DFT results

C$_{17}$H$_{14}$CuN$_5$S in P$\bar{1}$ by r2SCAN+rVV10 -> main component V$_{zz}$ of the EFG tensor at Cu 4.86 ×10²¹ V/m², copper electric field gradient (EFG) asymmetry parameter 0.02, Cu quadrupolar coupling constant C$_Q$ (absolute value) 25.9 MHz, highest ν$_{NQR}$(Cu) 12.9 MHz, main component V$_{zz}$ of the EFG tensor at S 21.4 ×10²¹ V/m², sulfur electric field gradient (EFG) asymmetry parameter 0.21
Tl4SbBr7 in C2/m by r2SCAN+rVV10 -> main component V$_{zz}$ of the EFG tensor at Sb 7.74 ×10²¹ V/m², antimony electric field gradient (EFG) asymmetry parameter 0.67, Sb quadrupolar coupling constant C$_Q$ (absolute value) 102 MHz, highest ν$_{NQR}$(Sb) 28.4 MHz
MgPt$_2$SnSr in I$\bar{4}$m2 by DFT (r2SCAN) -> main component V$_{zz}$ of the EFG tensor at Sr 7.24 ×10²¹ V/m², strontium electric field gradient (EFG) asymmetry parameter 0.00, Sr quadrupolar coupling constant C$_Q$ (absolute value) 53.4 MHz, highest ν$_{NQR}$(Sr) 8.90 MHz, main component V$_{zz}$ of the EFG tensor at Mg 0.50 ×10²¹ V/m², magnesium electric field gradient (EFG) asymmetry parameter 0.00
Na2Nb4O11 in R-3c by DFT (r2SCAN) -> main component V$_{zz}$ of the EFG tensor at Na 0.36 ×10²¹ V/m², sodium electric field gradient (EFG) asymmetry parameter 0.00, Na quadrupolar coupling constant C$_Q$ (absolute value) 0.896 MHz, highest ν$_{NQR}$(Na) 0.448 MHz
cubic BaTiO3 in Pm-3m by DFT (r2SCAN) -> main component V$_{zz}$ of the EFG tensor at Ba 0.00 ×10²¹ V/m², main component V$_{zz}$ of the EFG tensor at Ti 0.00 ×10²¹ V/m², main component V$_{zz}$ of the EFG tensor at O 2.92 ×10²¹ V/m², oxygen electric field gradient (EFG) asymmetry parameter 0.00, O quadrupolar coupling constant C$_Q$ (absolute value) 1.81 MHz, highest ν$_{NQR}$(O) 0.542 MHz
Rh2Pt9Cu in P4/mmm by DFT (r2SCAN) -> main component V$_{zz}$ of the EFG tensor at Rh 0.69 ×10²¹ V/m², rhodium electric field gradient (EFG) asymmetry parameter 0.00, main component V$_{zz}$ of the EFG tensor at Cu 0.85 ×10²¹ V/m², copper electric field gradient (EFG) asymmetry parameter 0.00, Cu quadrupolar coupling constant C$_Q$ (absolute value) 4.54 MHz, highest ν$_{NQR}$(Cu) 2.27 MHz
TaNb3C4 in Cmmm by DFT (r2SCAN) -> main component V$_{zz}$ of the EFG tensor at Ta 0.45 ×10²¹ V/m², tantalum electric field gradient (EFG) asymmetry parameter 0.02, Ta quadrupolar coupling constant C$_Q$ (absolute value) 34.8 MHz, highest ν$_{NQR}$(Ta) 7.46 MHz
N$_3$Sc$_2$Ti in I4/mmm by DFT (r2SCAN) -> main component V$_{zz}$ of the EFG tensor at Sc 1.12 ×10²¹ V/m², scandium electric field gradient (EFG) asymmetry parameter 0.00, Sc quadrupolar coupling constant C$_Q$ (absolute value) 5.96 MHz, highest ν$_{NQR}$(Sc) 1.28 MHz, main component V$_{zz}$ of the EFG tensor at Ti -3.73 ×10²¹ V/m², titanium electric field gradient (EFG) asymmetry parameter 0.00
Au$_3$Ba$_2$In$_4$Pd in P$\bar{4}$m2 by DFT (r2SCAN) -> main component V$_{zz}$ of the EFG tensor at Ba -1.31 ×10²¹ V/m², barium electric field gradient (EFG) asymmetry parameter 0.52, Ba quadrupolar coupling constant C$_Q$ (absolute value) 7.47 MHz, highest ν$_{NQR}$(Ba) 3.90 MHz, main component V$_{zz}$ of the EFG tensor at Pd 6.94 ×10²¹ V/m², palladium electric field gradient (EFG) asymmetry parameter 0.00
Ga$_9$Ir$_3$Y$_2$ in Cmcm by DFT (r2SCAN) -> main component V$_{zz}$ of the EFG tensor at Y 0.53 ×10²¹ V/m², yttrium electric field gradient (EFG) asymmetry parameter 0.52
CoFe$_3$Pt$_6$ in P2$_1$/m by DFT (r2SCAN) -> main component V$_{zz}$ of the EFG tensor at Co -1.16 ×10²¹ V/m², Co quadrupolar coupling constant C$_Q$ (absolute value) 11.8 MHz, highest ν$_{NQR}$(Co) 2.53 MHz
AgLuTe$_2$ in P$\bar{4}$2$_1$m by r2SCAN+rVV10 -> main component V$_{zz}$ of the EFG tensor at Ag 4.51 ×10²¹ V/m², silver electric field gradient (EFG) asymmetry parameter 0.00, main component V$_{zz}$ of the EFG tensor at Lu 1.24 ×10²¹ V/m², lutetium electric field gradient (EFG) asymmetry parameter 0.41, Lu quadrupolar coupling constant C$_Q$ (absolute value) 105 MHz, highest ν$_{NQR}$(Lu) 22.1 MHz
Ga$_3$La$_4$Ru in Pmm2 by DFT (r2SCAN) -> main component V$_{zz}$ of the EFG tensor at Ru -8.18 ×10²¹ V/m², ruthenium electric field gradient (EFG) asymmetry parameter 0.74, Ru quadrupolar coupling constant C$_Q$ (absolute value) 91.0 MHz, highest ν$_{NQR}$(Ru) 25.1 MHz
VFeB4 in P6/mmm by DFT (r2SCAN) -> main component V$_{zz}$ of the EFG tensor at B 0.67 ×10²¹ V/m², boron electric field gradient (EFG) asymmetry parameter 0.13, B quadrupolar coupling constant C$_Q$ (absolute value) 0.654 MHz, highest ν$_{NQR}$(B) 0.328 MHz
MoP4O12 in C2/c by r2SCAN+U -> main component V$_{zz}$ of the EFG tensor at Mo -13.4 ×10²¹ V/m², molybdenum electric field gradient (EFG) asymmetry parameter 0.86, Mo quadrupolar coupling constant C$_Q$ (absolute value) 7.12 MHz, highest ν$_{NQR}$(Mo) 1.93 MHz
AmEuO$_6$TiZr in F$\bar{4}$3m by r2SCAN+U -> main component V$_{zz}$ of the EFG tensor at Eu 0.00 ×10²¹ V/m², main component V$_{zz}$ of the EFG tensor at Am 0.00 ×10²¹ V/m², main component V$_{zz}$ of the EFG tensor at Zr 0.00 ×10²¹ V/m², main component V$_{zz}$ of the EFG tensor at Ti 0.00 ×10²¹ V/m², main component V$_{zz}$ of the EFG tensor at O -1.05 ×10²¹ V/m², oxygen electric field gradient (EFG) asymmetry parameter 0.51